4H-indium mononitride by r2SCAN → cell volume 124.8 Å³, number of formula units Z 4, volume per atom 15.60 Å³
Ru2PtNi (space group P2/m) by PET-OMAD-S (machine-learned potential) → cell volume V (4 atoms) 52.52 Å³
RbNaIrO4 (space group Cm) by r2SCAN → unit-cell volume 485.5 Å³, number of formula units Z 4, volume per atom 17.34 Å³
Ba2LaTaO6 (space group R-3) by PBE → conventional cell volume (hexagonal axes, 30 atoms) 497.0 Å³
VNi2Si2 (space group I4/mmm) by HSE06 → cell volume 121.9 Å³, number of formula units Z 2
Li2MgSiTe3Se (space group Pc) by r2SCAN → unit cell volume (16 atoms) 465.3 Å³, volume per atom 29.08 Å³
LiScAuAl (space group F-43m) by mBEEF → unit-cell volume (16 atoms) 260.5 Å³
MgTiO3 (space group P4mm) by MACE-MPA-0+D3(BJ) (machine-learned potential) → volume of the conventional unit cell (5 atoms) 63.12 Å³, volume per atom 12.62 Å³
TiIrRhSn (space group I-4m2) by r2SCAN → cell volume V (Z = 2) 124.9 Å³, volume per atom 15.62 Å³
chalcopyrite CuGaS2 (space group I-42d) by PET-OMat-S (machine-learned potential) → conventional cell volume (Z = 4) 305.8 Å³
KBa2IrO4 (space group I4/mmm) by r2SCAN → cell volume V 285.0 Å³, number of formula units Z 2, volume per atom 17.81 Å³
TaV2CN2 (space group Cm) by PBEsol → conventional cell volume (Z = 2) 112.8 Å³
LaMgCuAg (space group F-43m) by r2SCAN → conventional cell volume 353.4 Å³, number of atoms in the cell 16
Cd3ZnO4 (space group P-6m2) by MACE-MPA-0 (machine-learned potential) → unit cell volume (8 atoms) 121.3 Å³, volume per atom 15.17 Å³
GaAlBN3 (space group C222_1) by MACE-MPA-0 (machine-learned potential) → cell volume V (24 atoms) 218.7 Å³
Hf2S5 (space group P2_1/m) by r2SCAN+rVV10 → volume of the conventional unit cell 598.6 Å³, number of formula units Z 4
K4ZnBi2 (space group C222_1) by r2SCAN+rVV10 → cell volume (Z = 4) 1115 Å³
HgZn3SeTe2S (space group Pm) by PET-OMat-S (machine-learned potential) → volume of the conventional unit cell 216.3 Å³, number of atoms in the cell 8
SrAgAuGe2 (space group I-4m2) by PET-OMat-S (machine-learned potential) → unit-cell volume (10 atoms) 220.8 Å³
AlIn3P4 (space group P-43m) by PBE → volume of the unit cell 199.0 Å³, number of formula units Z 1
RaLuCuSe3 (space group C2/m) by r2SCAN → conventional cell volume (24 atoms) 668.4 Å³, volume per atom 27.85 Å³
B1 lead monotelluride by r2SCANh → unit cell volume 277.5 Å³, number of formula units Z 4, volume per atom 34.69 Å³
NiPdCu4 (space group P4/mmm) by r2SCAN → unit cell volume 71.10 Å³, number of formula units Z 1
Pd4Al (space group I4/m) by MS-PBEl → volume of the conventional unit cell 145.0 Å³, number of atoms in the cell 10